AlFe₂Re (F4̄3m) / DFT (r2SCAN) / ρ: 10.46 g/cm³ / average nearest-neighbor distance: 2.558 Å / cell length a: 5.909 Å / average Re-site bond length (8 nearest neighbors): 2.558 Å